Formula & Space group & Case & Functional & Result \\
\hline
monoclinic MgRuAl11 intermetallic & C2/m, monoclinic & - & r2SCAN & intensity reflection coefficient at 450 nm 72 %; intensity reflection coefficient at 550 nm 73 %; intensity reflection coefficient at 633 nm 73 %; intensity reflection coefficient at 650 nm 73 % \\
monoclinic dibismuth trimolybdenum dodecaoxide & P2_1/c, monoclinic & substitutional Mn impurity at the Mo site, site 4e at 0.26 0.13 0.8 & HSE06 & trap level Et − Ev (+1/0) 0.72 eV; donor ionization energy (+1/0) 2.96 eV; acceptor ionization energy (0/-1) 1.17 eV; trap depth Ec − Et (0/-1) 2.51 eV; trap level Et − Ev (-1/-2) 2.00 eV; trap depth Ec − Et (-1/-2) 1.68 eV \\